Simulation summary

formula & symmetry & method & remark & result \\
\hline
Zn$_2$SSe & R3m, No. 160 & Stillinger-Weber (force field) & - & unit cell volume (hexagonal axes) 257.1 Å³; number of formula units Z 3 \\
BiInTeO$_6$ & P-31c, No. 163 & r2SCAN & - & unit cell volume (Z = 2) 248.4 Å³ \\
HfWTi$_2$Si$_4$ & Pm, No. 6 & PBEsol & - & unit cell volume 118.4 Å³; number of formula units Z 1; volume per atom 14.80 Å³ \\
TiZnSb & P4/nmm, No. 129 & r2SCAN & - & unit cell volume (Z = 2) 116.2 Å³; volume per atom 19.36 Å³ \\
ScZr$_2$N$_4$ & I-42d, No. 122 & r2SCAN & - & unit cell volume 304.9 Å³; number of formula units Z 4 \\
Nb2SnReSe8 & Cm & rev-vdW-DF2 & - & unit cell volume (Z = 2) 541.5 Å³ \\
ZnInAlO$_4$ & R3m, No. 160 & SevenNet-0 (machine-learned potential) & - & unit cell volume (hexagonal axes, 21 atoms) 244.8 Å³; volume per atom 11.66 Å³ \\
WTiRu$_6$ & P-6m2, No. 187 & r2SCAN & - & unit cell volume (8 atoms) 112.3 Å³ \\
AlSb & F-43m & PBE & - & unit cell volume (Z = 4) 242.0 Å³ \\
ZrGeO$_4$ & Cmmm, No. 65 & PET-OMAD-S (machine-learned potential) & - & unit cell volume (12 atoms) 133.2 Å³ \\
BaAu2Al3 & C2/m & r2SCAN & - & unit cell volume (24 atoms) 535.7 Å³ \\
Pb$_2$HfTiO$_6$ & P4mm, No. 99 & PBEsol & - & unit cell volume 132.9 Å³; number of atoms in the cell 10; volume per atom 13.29 Å³ \\
HgZnSiS$_4$ & I-4, No. 82 & r2SCAN+rVV10 & - & unit cell volume (14 atoms) 310.7 Å³; volume per atom 22.19 Å³ \\
Y$_2$Ni$_3$Ga$_5$ & Ibam, No. 72 & r2SCAN & - & unit cell volume 653.2 Å³; number of formula units Z 4; volume per atom 16.33 Å³ \\
Sm$_2$GeB$_2$O$_8$ & Pbcn, No. 60 & r2SCAN & - & unit cell volume 566.8 Å³; number of formula units Z 4 \\
Ge$_3$Si & P-4m2, No. 115 & r2SCAN & - & unit cell volume (4 atoms) 88.16 Å³; volume per atom 22.04 Å³ \\
SrCN$_2$ & C2/m, No. 12 & LDA & - & unit cell volume 130.0 Å³; number of formula units Z 2 \\
BeZnS$_2$ & Pmn2$_1$, No. 31 & r2SCAN & - & unit cell volume 134.8 Å³; number of formula units Z 2 \\
NbCo$_4$Ag & F-43m, No. 216 & vdW-DF & doubtful & unit cell volume 321.4 Å³; number of formula units Z 4 \\
TiS & P-6m2, No. 187 & r2SCAN & - & unit cell volume 29.67 Å³; number of atoms in the cell 2 \\
BaSn$_2$S$_5$ & Pccn, No. 56 & vdW-DF-cx & - & unit cell volume (Z = 4) 794.6 Å³ \\
CoNiAl$_2$ & Fm-3m, No. 225 & r2SCAN & - & unit cell volume 187.2 Å³; number of formula units Z 4 \\
KAgSnF6 & F-43m & PBE+D3(BJ) & - & unit cell volume (Z = 4) 694.7 Å³ \\
ScAlB$_2$ & R3m, No. 160 & r2SCAN & - & unit cell volume (hexagonal axes) 142.3 Å³; number of formula units Z 3; volume per atom 11.86 Å³ \\
MgScV2O6 & P1 & r2SCAN+U & - & unit cell volume 104.3 Å³; number of atoms in the cell 10 \\
Gd$_3$HCO$_2$ & R-3m, No. 166 & r2SCAN & - & unit cell volume (hexagonal axes, Z = 6) 625.8 Å³ \\
scrutinyite-type SnO$_2$ & - & SevenNet-0 (machine-learned potential) & - & unit cell volume (Z = 4) 148.6 Å³ \\
MgCd$_2$SeTe$_2$ & C2, No. 5 & PBEsol0+SOC & - & unit cell volume 334.6 Å³; number of atoms in the cell 12 \\
HfVO$_4$ & P4/mmm, No. 123 & PBEsol & - & unit cell volume 57.87 Å³; number of formula units Z 1 \\
SrRh2Bi2 & P21/m & r2SCAN & - & unit cell volume (Z = 2) 242.6 Å³ \\
LiMnVO5 & R32 & r2SCAN+U & - & unit cell volume (hexagonal axes, 48 atoms) 551.5 Å³ \\
Cu$_3$Ag$_5$ & P4mm, No. 99 & r2SCAN & - & unit cell volume (Z = 1) 120.9 Å³; volume per atom 15.11 Å³ \\